DFT results

crystal & theory & remark & result \\
\hline
film of Ni$_{2}$B(101) on InGaP$_{2}$(001) [zincblende (100)] & r²SCAN+rVV10 with HSE06 band edges & this method failed a lab check: a barrier's change between two metals on one substrate & Schottky barrier Φ$_{n}$ 1.11 eV; Schottky barrier Φ$_{p}$ 0.67 eV \\
film of ThN(100) on SrSnO$_{3}$(010) & r²SCAN+rVV10 with HSE06 band edges & this method failed a lab check: a barrier's change between two metals on one substrate & Schottky barrier Φ$_{n}$ -0.500 eV; Schottky barrier Φ$_{p}$ 4.07 eV \\
film of NbGe$_{2}$(10$\bar{1}$0) on AlAs(110) & r²SCAN+rVV10 with HSE06 band edges & this method failed a lab check: a barrier's change between two metals on one substrate & Schottky barrier Φ$_{n}$ 0.946 eV; Schottky barrier Φ$_{p}$ 1.03 eV \\
ScPd in contact with Si(110) & r²SCAN with HSE06 band edges & this method failed its lab check & Schottky barrier Φ$_{n}$ 0.41 eV; Schottky barrier Φ$_{p}$ 0.71 eV \\
Y$_{2}$C in contact with 6H-SiC(0001) & r²SCAN with HSE06 band edges & this method failed its lab check & Schottky barrier Φ$_{n}$ -0.26 eV; Schottky barrier Φ$_{p}$ 3.16 eV \\
a-La$_{0.6}$Hf$_{0.4}$O$_{1.7}$ on GaN & r²SCAN with hybrid band edges & a learned potential made the glass; this method failed a lab check: barrier for electrons & CBO (La$_{0.6}$Hf$_{0.4}$O$_{1.7}$ minus GaN) 1.773 eV \\
film of Cs(110) on B(11$\bar{2}$0), fit 3 & r²SCAN+rVV10 with HSE06 band edges & this method failed a lab check: a barrier's change between two metals on one substrate & Schottky barrier Φ$_{n}$ 2.00 eV; Schottky barrier Φ$_{p}$ 0.0494 eV \\
1L ZrSe$_{2}$ in contact with Sc(0001) & r²SCAN+rVV10 with HSE06 band edges & the sheet didn't stay whole; this method failed a lab check: a barrier's change between two contacts, against spectra & Schottky barrier Φ$_{n}$ 0.286 eV; Schottky barrier Φ$_{p}$ 0.756 eV \\